Computed values

crystal & symmetry & system & functional & result \\
\hline
monoclinic CrZr$_2$NbN$_4$ (chromium zirconium niobium nitride) & C2/m & - & DFT (r2SCAN) & average DOS within approximately ±0.2 eV of the Fermi level 0.393 states/eV per atom; near-E$_F$ spin polarization 17.66 %; maximum atom-resolved spin moment 2.423 μB \\
MoPt$_2$Si$_2$Ge & - & (010) film, thickness: approx. 9 Å, indexing: ordered cell, substitution: Sn for outermost Si & MS-PBEl & vacuum work function 4.3 eV \\
HfRhCoGa & F-43m & +1.2% shear strain between [110] and [001] & DFT-PBEsol & average DOS within approximately ±0.2 eV of the Fermi level 0.513 states/eV per atom; mean carrier speed at the Fermi energy 3.572 10⁵ m/s; near-E$_F$ spin polarization 29.16 %; maximum atom-resolved spin moment 0.714 μB; energy difference ΔE with respect to the unstrained lattice 0.560 meV atom⁻¹; shear stress τ 1.043 GPa \\
monoclinic Ba-Rh-Au compound Ba$_3$RhAu & P2$_1$/m & - & DFT (r2SCAN) & barium 5d density of states at the Fermi energy per eV per barium atom 0.46; rhodium 4d density of states at the Fermi energy per eV per rhodium atom 0.13; gold 5d density of states at the Fermi energy per eV per gold atom 0.016 \\